DFT results

bixbyite In2O3 [Ia-3], Sn on In's site next to a vacancy of O
functional: DFT (r2SCAN)
pair binding energy (Sn(In)⁺¹ + Va(O)⁺² -> (Sn(In)–Va(O))⁺³, > 0 is attractive): -0.96 eV

monoclinic HfO₂, complex of the F interstitial and a substitutional Mg impurity at the Hf site
functional: hybrid DFT (HSE06)
remark: Mg_Hf–F_i(-1) can rearrange into a lower defect; Mg_Hf–F_i can rearrange into a lower defect; F_i can rearrange into a lower defect
pair binding energy (Mg(Hf)⁰ + Fᵢ⁻¹ -> (Mg(Hf)–Fᵢ)⁻¹, > 0 is attractive): 1.62 eV